First-principles data

When hexagonal UCuSn (P6₃/mmc, no. 194) is calculated with r2SCAN, the mean Bader basin volume (U) is 23.6 Å³, the mean Bader basin volume (Cu) is 17.5 Å³ and the mean Bader basin volume (Sn) is 27.2 Å³.